Calculated properties

Formula & Space group & System & Functional & Result & experiment \\
\hline
CsKPtP2 & No. 51 & - & r²SCAN & ρ_calc 4.56 g cm⁻³; decomposition energy ΔE_d (compound minus competing phases) 50 meV per atom; cohesive energy of the solid 3.44 eV/atom & - \\
Ag5Au3S4 & R-3m & - & r²SCAN & ρ_calc 8.55 g cm⁻³; decomposition energy ΔE_d (compound minus competing phases) -11 meV per atom; cohesive energy of the solid 3.18 eV/atom & - \\
HoTa3WC5 & R3m & no spin & GGA-PBE & ρ_calc 13.46 g cm⁻³; electronic DOS g(E_F) 0.31 per eV per atom & - \\
Ra2ZnWO6 & R-3m & - & r²SCAN & ρ_calc 9.11 g cm⁻³; decomposition energy ΔE_d (compound minus competing phases) 8 meV per atom; cohesive energy of the solid 5.55 eV/atom & - \\
Mg4Ir7As6 & Im-3m & - & r²SCAN & ρ_calc 11.76 g cm⁻³; decomposition energy ΔE_d (compound minus competing phases) 6 meV per atom; cohesive energy of the solid 4.85 eV/atom; electronic DOS g(E_F) 0.35 per eV per atom & - \\
NbOBr2 & No. 2 & - & r2SCAN+D4 & ρ_calc 4.79 g cm⁻³; decomposition energy ΔE_d (compound minus competing phases) -43 meV per atom & - \\
NbI3Br & No. 14 & - & r2SCAN+rVV10 & ρ_calc 5.33 g cm⁻³; decomposition energy ΔE_d (compound minus competing phases) 35 meV per atom; cohesive energy of the solid 3.19 eV/atom & - \\
K2S2 & No. 189 & - & r2SCAN+rVV10 & ρ_calc 1.98 g cm⁻³; decomposition energy ΔE_d (compound minus competing phases) -30 meV per atom; cohesive energy of the solid 3.12 eV/atom & density 1.89 g/cm³ (Na2O2 type, sample heated to 320 C under N2) \\
Hg2UO4 & No. 166 & - & r2SCAN+rVV10 & ρ_calc 10.44 g cm⁻³; cohesive energy of the solid 4.68 eV/atom & - \\
Sr(OH)2·H2O & No. 7 & - & r2SCAN+rVV10 & ρ_calc 3.10 g cm⁻³; decomposition energy ΔE_d (compound minus competing phases) 29 meV per atom; cohesive energy of the solid 4.13 eV/atom & - \\
LaTaF8 & No. 89 & - & r²SCAN & ρ_calc 6.27 g cm⁻³; decomposition energy ΔE_d (compound minus competing phases) 17 meV per atom; cohesive energy of the solid 5.76 eV/atom & - \\
EuAl2O(BO3)2 & No. 155 & - & r²SCAN & ρ_calc 3.38 g cm⁻³; decomposition energy ΔE_d (compound minus competing phases) 26 meV per atom; cohesive energy of the solid 6.51 eV/atom & - \\
LiCoSiO4 & No. 74 & - & r²SCAN & ρ_calc 4.37 g cm⁻³; decomposition energy ΔE_d (compound minus competing phases) 21 meV per atom; cohesive energy of the solid 5.47 eV/atom & - \\
Cs2CuPdBr5 & P4/mmm & - & r2SCAN+rVV10 & ρ_calc 5.01 g cm⁻³; decomposition energy ΔE_d (compound minus competing phases) 30 meV per atom; cohesive energy of the solid 3.09 eV/atom & - \\
ZrNCl & P-3m1 & - & r2SCAN+D4 & ρ_calc 4.21 g cm⁻³; decomposition energy ΔE_d (compound minus competing phases) 6 meV per atom & - \\
La6Pd7Bi6 & C222 & - & r²SCAN & ρ_calc 9.31 g cm⁻³; decomposition energy ΔE_d (compound minus competing phases) 38 meV per atom; cohesive energy of the solid 4.49 eV/atom; electronic DOS g(E_F) 0.064 per eV per atom & - \\